Computed values

At the Stillinger-Weber (force field) level, Cd4Zn6TeS3Se6 [No. 6] shows a shear modulus (VRH average) of 33.56 GPa, a Young's modulus (Voigt–Reuss–Hill average) of 86.29 GPa, a maximum zone-centre vibrational frequency of the computational cell of 420.6 cm^-1, an E_mix (ref. Cd2Zn3S2Se3 and Cd2Zn3Te2Se3, both R3m) of -6.954 meV per atom, a Hill-averaged Poisson ratio of 0.286 and a longitudinal acoustic velocity (polycrystalline average) of 4.621 km s⁻¹.
According to r²SCAN+rVV10 shifted to the HSE06 gap, ReBr3 [No. 166] has a refractive index extrapolated to infinite wavelength of 2.60, an ε_inf of 6.74, a n(589 nm) of 2.46, a long-wavelength birefringence of 0.102, a Δn(589 nm) of 0.699 and an optical absorption edge at 1 μm⁻¹ (direct transitions only) of 1.48 eV.
According to PBEsol+DMFT at 600 K with a fixed double counting, Fe9O10 [No. 2] (double counting: fixed, bands: pbesol, kelvin: 600) has a relative DMFT spectral weight of the magnetic ions at the poorer gap edge (taken as 0 for no gap or a gap set by a wide band) of 0.00 %.
According to r²SCAN+rVV10, a cubic SrZrO3(110)/rhombohedral NdAlO3(11-20) junction has a W_sep of 2.10 J m-2, a shortest distance across the interface of 1.84 Å and an interfacial dipole of -0.95 eV.
At the DFT-r2SCAN level, AuRhO2 [P63/mmc] (at 600 K) shows a third-order anharmonic force in classically sampled thermal configurations as a percent of the harmonic force of 20, a Γ_4ph as a percentage of Γ_total for heat-carrying phonons of 17 and a coherences' conductivity κC as a percentage of total lattice thermal conductivity of 1.
According to r²SCAN+U ΔSCF, scaled to measurement, Ba5(BO3)3(CN) [No. 20] has an estimated lowest 4f→5d absorption energy of Ce³⁺ of 2.80 eV.
At the DFT-r2SCAN level, Y2O2Te [I4/mmm] shows an occupation n_4d per Y atom of 1.4, an occupied Y 4d band center relative to the valence band maximum of -4.09 eV, an occupation n_2p per O atom of 4.9, an occupied O 2p band center relative to the valence band maximum of -4.10 eV, an occupation n_5s per Te atom of 1.7 and an occupied Te 5s band center relative to the valence band maximum of -10.58 eV.
According to rev-vdW-DF2, HfNi5 [No. 65] (-3% (100) biaxial strain) (remark: doubtful: the average over energy may be far from the value at the Fermi level itself, and can even change the other way) has a density of states within about 0.2 eV of the Fermi energy of 0.911 states/eV per atom.
According to DFT-PBEsol, Ag2SiSe3 [No. 36] (remark: doubtful) has a mean clamped-ion dielectric constant of 9.901 and a long-wavelength index of refraction (isotropic average) of 3.147.
At the DFT-HSE06 level, a selenium-on-arsenic antisite (SeAs) in CdAl4As4Se [No. 160] (at (0, 0, 0.05), Wyckoff 3a) shows a (+1/0) donor level above the valence band of 2.19 eV and a donor ionization energy (+1/0) of 0.04 eV.
According to r²SCAN+rVV10, Cu2PdSiTe4 [I-42m] has a shortest Cu–Te bond length of 2.54 Å, a shortest Si–Te bond length of 2.54 Å and a shortest Pd–Te bond length of 2.62 Å.
According to DFT-r2SCAN, Ca2MgAg [No. 38] has a calcium 3d density of states at the Fermi energy per eV per calcium atom of 0.67 and a silver 4d density of states at the Fermi energy per eV per silver atom of 0.025.